First-principles data

With r2SCAN+U, we obtain for Ag2Pu2O7 in C2/m, No. 12 a distance to the convex hull of 99 meV per atom and a theoretical density of 8.56 g/cm³.
Calculations on K2Li2NpO4 in C2/m, No. 12 with r2SCAN+U yield a distance to the convex hull of 27 meV per atom and a theoretical density of 5.04 g/cm³.
With r2SCAN meta-GGA, we obtain for NaCdInF6 in P42nm, No. 102 a distance to the convex hull of 8 meV per atom, a cohesive energy of 3.85 eV per atom and a theoretical density of 4.61 g/cm³.
With r2SCAN meta-GGA, we obtain for Sr5Ti2N6 in P-1, No. 2 a distance to the convex hull of 0.0 meV per atom, a cohesive energy of 4.92 eV per atom and a theoretical density of 4.50 g/cm³.
Calculations on CuAl2O4 in P1 with r2SCAN+U yield a distance to the convex hull of 57 meV per atom and a theoretical density of 4.57 g/cm³. In experiments on CuAl2O4 (spinel, Fd-3m), the density is 4.6 g/cm³ (X-ray density).
Calculations on Cs3GeF7 in P4/mbm with r2SCAN meta-GGA yield a distance to the convex hull of 0.0 meV per atom, a cohesive energy of 4.09 eV per atom and a theoretical density of 4.60 g/cm³.
With r2SCAN meta-GGA, we obtain for Na2NpF8 in I4/mmm, No. 139 a distance to the convex hull of 29 meV per atom, a cohesive energy of 4.38 eV per atom, a theoretical density of 4.59 g/cm³ and a formation energy E_f calculated with spin–orbit coupling (SOC) of -3.173 eV per atom.
Calculations on Sr2Pb2SmCu3O8 in P4/mmm, No. 123 with r2SCAN+U (remark: 4f levels left out) yield a distance to the convex hull of 10 meV per atom, a theoretical density of 7.56 g/cm³, a M_tot (excl. 4f) of 0.00 μB per formula unit and a formation energy E_f calculated with spin–orbit coupling (SOC) of -1.948 eV per atom.